## titanium tantalum vanadium carbide Ti<sub>2</sub>TaVC<sub>4</sub> (R-3m)
HSE06 results
volume of the conventional unit cell (hexagonal axes, Z = 3): 237.7 Å³

## Li2Pb2TeSe2 (R-3m)
r²SCAN+rVV10 results
volume of the conventional unit cell (hexagonal axes, 21 atoms): 545.2 Å³
volume per atom: 25.96 Å³

## URhSn5 (P4/mmm)
r²SCAN results
volume of the conventional unit cell (Z = 1): 166.0 Å³

## RbNaCa2AsSb (P4mm)
PBEsol results
volume of the conventional unit cell: 207.6 Å³
number of formula units Z: 1

## CaOsB (P4/nmm)
PBEsol results
volume of the conventional unit cell: 126.5 Å³
number of formula units Z: 2

## KPPdS<sub>4</sub> (I4/mcm)
r²SCAN+rVV10 results
volume of the conventional unit cell: 742.0 Å³
number of atoms in the cell: 28

## BaH(BH4) (F-43m)
r²SCAN+rVV10 results
volume of the conventional unit cell (28 atoms): 324.5 Å³

## YCu4In (F-43m)
LDA results
volume of the conventional unit cell: 350.4 Å³
number of formula units Z: 4

## intermetallic CaZn<sub>2</sub> (Imma)
PET-OMat-S (machine-learned potential) results
volume of the conventional unit cell: 256.0 Å³
number of atoms in the cell: 12

## Br<sub>2</sub>La<sub>2</sub>Si (P-3m1)
HSE06+D3(BJ) results
volume of the conventional unit cell (Z = 1): 157.8 Å³

## Pt2WO5 (P1)
r²SCAN results
volume of the conventional unit cell: 1078 Å³
number of formula units Z: 10

## titanium tin telluride TiSnTe (P4/nmm)
OFR2 results
volume of the conventional unit cell: 131.7 Å³
number of atoms in the cell: 6

## lead metavanadate (P-31m)
HSE06 results
volume of the conventional unit cell: 114.2 Å³
number of formula units Z: 1

## ordered Ga<sub>0.25</sub>Al<sub>0.75</sub>As (Pm)
MACE-MPA-0+D3(BJ) (machine-learned potential) results
volume of the conventional unit cell (8 atoms): 183.5 Å³
volume per atom: 22.94 Å³

## intermetallic NiRh<sub>2</sub>Pt<sub>6</sub> (C2/m)
r²SCAN results
volume of the conventional unit cell (Z = 2): 264.1 Å³
volume per atom: 14.67 Å³

## tantalum niobium tungsten oxide TaNb<sub>2</sub>WO<sub>8</sub> (P-1)
r²SCAN results
volume of the conventional unit cell: 138.9 Å³
number of formula units Z: 1

## lanthanum bismuth oxide LaBi<sub>2</sub>O<sub>3</sub> (P-3m1)
r²SCAN+rVV10 results
volume of the conventional unit cell (Z = 2): 248.4 Å³

## potassium tantalum nitride KTaN<sub>2</sub> (I-42d)
WC results
volume of the conventional unit cell: 291.0 Å³
number of atoms in the cell: 16

## Fe2Co2Cu5Au3 (Cm)
EAM (force field) results
volume of the conventional unit cell: 311.8 Å³
number of atoms in the cell: 24
volume per atom: 12.99 Å³

## lanthanum scandium ruthenium oxide LaSc<sub>2</sub>RuO<sub>6</sub> (R3)
PBEsol results
volume of the conventional unit cell (hexagonal axes): 370.8 Å³
number of atoms in the cell: 30

## GeIn<sub>2</sub>O<sub>6</sub>Si (P31m)
LDA results
volume of the conventional unit cell: 137.2 Å³
number of formula units Z: 1

## K (Im-3m)
WC results
remark: doubtful: the pseudopotential, basis or grid may have caused an error
volume of the conventional unit cell (2 atoms): 127.0 Å³
volume per atom: 63.49 Å³

## intermetallic NbCo<sub>4</sub>Ti<sub>5</sub> (P4/mmm)
PBEsol results
volume of the conventional unit cell (10 atoms): 134.4 Å³

## KSr(CO3)F (P-6m2)
r²SCAN results
volume of the conventional unit cell (Z = 1): 112.3 Å³

## Rb3BaIn2Hf2SbO12 (P3m1)
PBEsol results
volume of the conventional unit cell (21 atoms): 301.3 Å³

## TlCuZrSe3 (Cmcm)
r²SCAN results
volume of the conventional unit cell: 579.1 Å³
number of formula units Z: 4
volume per atom: 24.13 Å³

## intermetallic Zr<sub>2</sub>AuAl<sub>3</sub> (R-3m)
vdW-DF-cx results
volume of the conventional unit cell (hexagonal axes, 18 atoms): 317.5 Å³
volume per atom: 17.64 Å³

## aluminum vanadate (P3<sub>1</sub>21)
r²SCAN+U results
volume of the conventional unit cell: 278.3 Å³
number of atoms in the cell: 18

## MgZnO2 (P3m1)
LDA results
volume of the conventional unit cell: 92.12 Å³
number of atoms in the cell: 8

## intermetallic YPd<sub>2</sub>Al<sub>3</sub> (P6/mmm)
LDA results
volume of the conventional unit cell (6 atoms): 100.5 Å³

## manganese vanadium oxide Mn<sub>2</sub>VO<sub>4</sub> (Cm)
r²SCAN+U results
volume of the conventional unit cell: 314.2 Å³
number of formula units Z: 4

## CHf<sub>2</sub>Sn MAX phase
PET-OMat-S (machine-learned potential) results
volume of the conventional unit cell: 140.1 Å³
number of atoms in the cell: 8